r²SCAN run on TiMn2Co5 [I4/mmm] finished: colour CIELAB (L*) = 78, colour CIELAB (a*) = 3, colour CIELAB (b*) = -3, colour CIELAB (C*) = 5
r²SCAN run on Sc2TiP3 [C2/m, no. 12] finished: colour CIELAB (L*) = 71, colour CIELAB (a*) = -1, colour CIELAB (b*) = 0.00, colour CIELAB (C*) = 1
r²SCAN run on Pd2Pt3Ag [P-3m1, no. 164] finished: colour CIELAB (L*) = 87, colour CIELAB (a*) = 2, colour CIELAB (b*) = 4, colour CIELAB (C*) = 5
r²SCAN run on Pt2SnBi [Pmmn, no. 59] finished: colour CIELAB (L*) = 85, colour CIELAB (a*) = 0.00, colour CIELAB (b*) = 7, colour CIELAB (C*) = 7